DFT results

With r2SCAN, we obtain for Hf5Rh2In4 in Pbam, orthorhombic a reflectivity at 450 nm of 52 %, a reflectivity at 550 nm of 55 %, a reflectivity at 633 nm of 57 % and a reflectivity at 650 nm of 56 %.
With r²SCAN+rVV10, we obtain for ZrIr3(100) on top of HfIr3(100), fit 2 a W_sep of 7.19 J/m2, a closest atomic contact across the interface of 2.77 Å and a ΔΦ (ZrIr3 relative to HfIr3) of 0.268 eV.
With r²SCAN shifted to the HSE06 gap, we obtain for AgPa2NbO8 in I-4 a refractive index in the long-wavelength limit of 2.28, a high-frequency dielectric constant ε∞ of 5.19, a n at 589 nm of 2.37, a Δn (long-wavelength limit) of 0.020, a refractive-index anisotropy at 589 nm of 0.025 and an Abbe no. of 18.
With HSE06, we obtain for Ag5ScSe4 in C2/m, monoclinic a theoretical band gap Eg of 0.16 eV.
With r2SCAN, we obtain for a (001)-oriented CaNb(PO4)2 surface in C2/m, monoclinic (top layer half a plane of Ca, then O) a γ_surf of 0.78 J/m2.
Calculations on Fm-3m NaBr(100) on Fm-3m NiO(100) with r²SCAN+rVV10 with HSE06 band edges yield a VBO (NaBr − NiO) of -1.56 eV and a CBO (NaBr − NiO) of -0.852 eV.
With r2SCAN, we obtain for Ga8As7N in F-43m, cubic a one-dimensional rms displacement of Ga atoms at 0 K of 0.043 Å, a one-dimensional rms displacement of As atoms at 0 K of 0.040 Å and a one-dimensional rms displacement of N atoms at 0 K of 0.058 Å.
With r²SCAN+rVV10, we obtain for 119Sn Mössbauer spectroscopy of In2Sn5Bi2 in C2/m, monoclinic an average isomer shift relative to CaSnO3 or SnO2 of 2.91 mm/s.